First-principles data

- ThNCl [P4/nmm], at 300 K: r2SCAN cubic forces at classical thermal displacements percent of harmonic 11, four phonon percent of heat carrying phonons scattering 10, tunnelling percent of conductivity 2
- orthorhombic ordered Mg0.5Zn0.5O [Pna2_1, orthorhombic], at a temperature of 600 K: r2SCAN cubic forces at classical thermal displacements percent of harmonic 28, four phonon percent of heat carrying phonons scattering 12, tunnelling percent of conductivity 4
- MgZnSe2 [R3m], at 300 K: r²SCAN+rVV10 cubic forces at classical thermal displacements percent of harmonic 21, four phonon percent of heat carrying phonons scattering 17, tunnelling percent of conductivity 1
- rhombohedral Co10Ge3O16 [R-3m, rhombohedral], at a temperature of 300 K: r²SCAN+U cubic forces at classical thermal displacements percent of harmonic 16, four phonon percent of heat carrying phonons scattering 5, tunnelling percent of conductivity 7
- rhombohedral CaIr(BO3)2 [R-3, rhombohedral], at a temperature of 300 K: r2SCAN cubic forces at classical thermal displacements percent of harmonic 14, four phonon percent of heat carrying phonons scattering 4, tunnelling percent of conductivity 2
- η-UO3, at a temperature of 300 K: r2SCAN cubic forces at classical thermal displacements percent of harmonic 15, four phonon percent of heat carrying phonons scattering 5, tunnelling percent of conductivity 9
- monoclinic Ca2Si9B36C [Cm, monoclinic], at a temperature of 300 K: r2SCAN cubic forces at classical thermal displacements percent of harmonic 14, four phonon percent of heat carrying phonons scattering 1, tunnelling percent of conductivity 1
- La3Al5O12 garnet, at a temperature of 300 K: r2SCAN cubic forces at classical thermal displacements percent of harmonic 13, four phonon percent of heat carrying phonons scattering 3, tunnelling percent of conductivity 12